Calculated properties

Within DFT (r2SCAN), CaLaPd8B2 [P6/mmm] is found to have an electrons per atom (filled shells, La 5d) of 2.0, a band centre from the Fermi level (filled shells, La 5d) of -3.66 eV, an electrons per atom (filled shells, La 4f) of 0.2, a band centre from the Fermi level (filled shells, La 4f) of -2.95 eV, an electrons per atom (filled shells, Pd 4d) of 9.3 and a band centre from the Fermi level (filled shells, Pd 4d) of -3.23 eV.
Within DFT (r2SCAN), La3Pt4Sn4 [Immm] is found to have an electrons per atom (filled shells, Sn 5s) of 1.3, a band centre from the Fermi level (filled shells, Sn 5s) of -7.87 eV, an electrons per atom (filled shells, Sn 5p) of 2.8 and a band centre from the Fermi level (filled shells, Sn 5p) of -2.90 eV.
Within r²SCAN+rVV10, KAgPb2I6 [R3] is found to have an electrons per atom (filled shells, K 3p) of 6.0, a band centre from the valence band top (filled shells, K 3p) of -13.11 eV, an electrons per atom (filled shells, Ag 4d) of 10, a band centre from the valence band top (filled shells, Ag 4d) of -2.50 eV, an electrons per atom (filled shells, Pb 6s) of 2.0 and a band centre from the valence band top (filled shells, Pb 6s) of -7.17 eV.
Within DFT (r2SCAN), BaPtP [P213] is found to have an electrons per atom (filled shells, Ba 5p) of 6.0, a band centre from the Fermi level (filled shells, Ba 5p) of -13.77 eV, an electrons per atom (filled shells, Pt 5d) of 9.1, a band centre from the Fermi level (filled shells, Pt 5d) of -3.79 eV, an electrons per atom (filled shells, P 3p) of 4.1 and a band centre from the Fermi level (filled shells, P 3p) of -3.84 eV.